Computed values

Crystal; Symmetry; Case; Theory; Remark; Result; lab value
C9H7ClN2O2; P-1; -; r2SCAN+rVV10; -; "conduction-band density-of-states effective mass 6.5 m0; effective DOS Nc (T = 300 K) 4.2e+20 per cm³; ΔE to next CB 0.09 eV; effective hole mass 2.8 m0; density of states effective mass of holes 5.7 m0; effective density of states at the valence band edge at 300 K 3.4e+20 per cm³"; -
Sc5Pt6In; Immm; -; r2SCAN meta-GGA; -; "wavelength of the dip in reflectivity 420 nm; minimum reflectance of the dip 25 %"; -
CsAg2Br3; Cmcm; -; HSE06 hybrid DFT; -; calculated VBM–CBM gap 3.31 eV; -
β-brass (CuZn); -; -; r2SCAN meta-GGA; -; "mass density 8.61 g/cm^3; crystal binding energy relative to isolated atoms 2.79 eV atom⁻¹; density of states at the Fermi level 0.232 per eV per atom"; density = 8.32 g/cm³ (zhanghengite, calculated from X-ray cell)
K2CaCdAs2; P-4m2; -; r2SCAN+rVV10 shifted to the HSE06 gap; -; "calculated absorption onset relative to the band gap 0.07 eV; direct absorption onset at α = 10 μm⁻¹ 2.43 eV; direct optical absorption coefficient α at λ = 589 nm 6.6 per μm; ideal solar cell efficiency η (thickness L = 0.5 μm, direct absorption) 30.2 %"; -
As-Se-Te glass (37 at.% Se and 25 at.% Te, balance As); -; -; r2SCAN+rVV10; a learned potential made the glass; "vibrational specific heat (harmonic, T = 500 K) 0.274 J/g·K; vibrational specific heat (harmonic, T = 600 K) 0.275 J/g·K"; -
CaF2; Fm-3m; defect pair of oxygen substituting for fluorine and yttrium substituting for calcium (O_F–Y_Ca); HSE06 hybrid DFT; -; "pair binding energy (energy released on pairing) for Fermi energy at mid-gap 1.12 eV; pair binding energy (energy released on pairing) for neutral defects 5.81 eV"; -
Fe5Rh; P4/mmm; -; r2SCAN+SOC; -; spin magnetisation 2.35 T; -